Simulation summary

B1 gallium arsenide by PBEsol => unit-cell volume (8 atoms) 149.4 Å³
SbNS2F6 (C2/m, No. 12) by LDA => unit-cell volume 287.9 Å³, number of formula units Z 2, volume per atom 14.40 Å³
hexagonal cadmium selenide by PBEsol => unit cell volume (Z = 2) 112.9 Å³
Cd4SeS3 (Amm2, No. 38) by PBEsol => unit cell volume 431.5 Å³, number of formula units Z 2, volume per atom 26.97 Å³
LiMn2AsO6 (Cmm2, No. 35) by PBE+U => volume of the conventional unit cell (Z = 2) 221.4 Å³
Ca4Au2O (P21/m, No. 11) by MACE-MPA-0 (machine-learned potential) => cell volume V (14 atoms) 374.3 Å³, volume per atom 26.74 Å³
CeYO2Br2 (P4mm) by r²SCAN+rVV10 => cell volume V (Z = 1) 123.1 Å³
BaW2S6 (C2/m) by r2SCAN => cell volume V 454.9 Å³, number of atoms in the cell 18